compound	space group	theory	result
ordered In0.5Al0.25Ga0.25Te	I-42m	HSE	unit cell volume (16 atoms) 497.0 Å³
In2MnMo3C2	P3m1	PET-OMat-S (machine-learned potential)	unit cell volume 113.8 Å³; number of formula units Z 1
Ni6FeCu	Cmmm	SevenNet-0 (machine-learned potential)	unit cell volume (32 atoms) 352.5 Å³
Ge2TeI2	R-3m	r2SCAN+rVV10	unit cell volume (hexagonal axes) 475.9 Å³; number of formula units Z 3; volume per atom 31.73 Å³
Ti3Te	Pm-3n	r²SCAN	unit cell volume 139.5 Å³; number of formula units Z 2
Rb2C2	P-62m	r2SCAN+rVV10	unit cell volume 320.2 Å³; number of formula units Z 3
ordered AlP0.25Sb0.75	Pmm2	PET-OMAD-S+D3(BJ) (machine-learned potential)	unit cell volume 206.4 Å³; number of atoms in the cell 8
3R-GaSe	-	rVV10	unit cell volume (hexagonal axes, Z = 6) 307.5 Å³
Th2S3-type Ti2O3	Pnma	r2SCAN+U	unit cell volume (Z = 4) 183.4 Å³; volume per atom 9.170 Å³
antiperovskite Li3HTe	-	r²SCAN	unit cell volume 73.90 Å³; number of formula units Z 1; volume per atom 14.78 Å³
P2S2I4	C2/m	r2SCAN+D4	unit cell volume 631.7 Å³; number of atoms in the cell 16
Rb2SiS3	C2/m	r²SCAN	unit cell volume 721.0 Å³; number of atoms in the cell 24
V5TlS8	Cm	r²SCAN	unit cell volume 513.0 Å³; number of formula units Z 2
NbTaAsP	Imm2	PET-OMAD-S (machine-learned potential)	unit cell volume 130.4 Å³; number of formula units Z 2; volume per atom 16.30 Å³
ordered ZrHf1.25Ti0.75V	I4mm	PET-OMat-S (machine-learned potential)	unit cell volume 624.6 Å³; number of atoms in the cell 32
ZnKAs	P-6m2	SCAN	unit cell volume 78.14 Å³; number of formula units Z 1